Simulation summary

[HSE06] CuGa0.125B0.875Se2 (I-42d), random alloy: calculated E_gap with SO coupling = 2.42 eV
[r²SCAN] Th5Np3S8 (R-3m, #166): calculated E_gap with SO coupling = 0.00 eV
[r²SCAN] U3CrSb5 (P6_3/mcm, #193): calculated E_gap with SO coupling = 0.00 eV
[r²SCAN] AmPdH3 (Pm-3m): calculated E_gap with SO coupling = 0.00 eV
[r²SCAN] Sr3Mg4Sn4 (Immm, #71): calculated E_gap with SO coupling = 0.00 eV
[r²SCAN] La5Ru2Pt2 (Cmce, #64): calculated E_gap with SO coupling = 0.00 eV
[HSE06] Ba4PbZr3O12 (Im-3m, #229): calculated E_gap with SO coupling = 3.85 eV
[r²SCAN] TiNbCuAu (P4mm, #99): calculated E_gap with SO coupling = 0.00 eV
[r²SCAN] Y2MnPt3Al4 (P-4m2, #115): calculated E_gap with SO coupling = 0.00 eV
[r²SCAN] HfTiNb3 (Cmcm, #63): calculated E_gap with SO coupling = 0.00 eV
[r²SCAN] Mg4NiPt5 (P4/mmm, #123): calculated E_gap with SO coupling = 0.00 eV
[HSE06] Gd8RhTa7O30(O2) (C2): calculated E_gap with SO coupling = 3.57 eV
[r²SCAN] RuRhPt (Imm2, #44): calculated E_gap with SO coupling = 0.00 eV
[r²SCAN] Ba2PdPt2 (C2/c): calculated E_gap with SO coupling = 0.00 eV
[r²SCAN] Ac6CmO12 (R-3, #148): calculated E_gap with SO coupling = 0.78 eV
[HSE06] WSe0.75S1.25 (P6_3/mmc, #194), random solid solution: calculated E_gap with SO coupling = 1.48 eV, calculated smallest direct band-gap energy E_g,dir = 2.11 eV, calculated band gap bowing parameter = 0.02 eV
[r²SCAN] Ca2TaPt3Ge4 (P-4m2, #115): calculated E_gap with SO coupling = 0.00 eV
[HSE06] ICl5 (Pm, #6): calculated E_gap with SO coupling = 0.00 eV
[r²SCAN] La2Os2Ge2C (C2/m, #12): calculated E_gap with SO coupling = 0.00 eV
[r²SCAN+rVV10] K2TlCu2Cl7 (I4/mmm): calculated E_gap with SO coupling = 0.00 eV
[r²SCAN] Ba3Ir2Si4 (C2/m): calculated E_gap with SO coupling = 0.00 eV
[HSE06] NiTeSe (Cm, #8): calculated E_gap with SO coupling = 0.00 eV
[HSE06] Si0.381Sn0.619O2 (P4_2/mnm, #136), random solid solution: calculated E_gap with SO coupling = 3.52 eV, calculated band gap bowing parameter = 4.92 eV
[r²SCAN] Mg3RhBi (Pm): calculated E_gap with SO coupling = 0.00 eV